| Crystal | Symmetry | System | Theory | Remark | Result |
|---|---|---|---|---|---|
| Au2GeSb | R-3m | (11-20) surface, t_film = 7.9 Å | HSE06 | doubtful: it includes the strain energy of another functional's geometry | E_surf 0.5 J m⁻² |
| TlAlP4O12 | C2/m | - | r2SCAN | - | ΔE_hull 0.0 meV per atom; E_coh per atom 5.36 eV/atom; density 3.52 g/cm^3; ΔHf (incl. SOC) -2.388 eV/atom |